{"compound": "rhombohedral Cr3MoHf2", "space_group": "R-3m", "method": "r²SCAN", "unit cell volume (hexagonal axes) [Å³]": 286.2, "number of formula units Z": 3, "volume per atom [Å³]": 15.90}
{"compound": "Mg2Ga", "space_group": "P-62c", "method": "PET-OMat-S (machine-learned potential)", "remark": "doubtful", "unit cell volume (18 atoms) [Å³]": 364.4}
{"compound": "K7Hg4TlTe4", "space_group": "P-43m", "method": "r2SCAN+rVV10", "cell volume [Å³]": 543.8, "number of formula units Z": 1}
{"compound": "AlB2-type TiB2", "space_group": "P6/mmm", "method": "HSEsol", "volume of the conventional unit cell (3 atoms) [Å³]": 24.80, "volume per atom [Å³]": 8.266}
{"compound": "monoclinic Ni6ZrHf2Sc3", "space_group": "C2/m", "method": "GGA-PBEsol", "unit cell volume [Å³]": 370.5, "number of atoms in the cell": 24}
{"compound": "TaNbC", "space_group": "P3m1", "method": "GGA-PBE", "cell volume V (Z = 1) [Å³]": 42.12, "volume per atom [Å³]": 14.04}
{"compound": "cubic Ga3InN4", "space_group": "P-43m", "method": "GFN1-xTB (tight binding)", "volume of the unit cell [Å³]": 110.5, "number of atoms in the cell": 8, "volume per atom [Å³]": 13.81}
{"compound": "orthorhombic Cu2LaCaGe4", "space_group": "Amm2", "method": "PET-OMat-S (machine-learned potential)", "unit cell volume [Å³]": 320.8, "number of atoms in the cell": 16}